formula, symmetry, case, method, Seebeck coefficient S at T = 300 K and doping concentration 1e+18 cm⁻³ [μV/K], Seebeck coefficient S at T = 300 K and doping concentration 1e+19 cm⁻³ [μV/K], Seebeck coefficient S at T = 300 K and doping concentration 1e+20 cm⁻³ [μV/K], Seebeck coefficient S at T = 300 K and doping concentration 1e+21 cm⁻³ [μV/K]
rock-salt strontium monosulfide, Fm-3m, holes, r²SCAN + SOC, 544, 348, 172, 69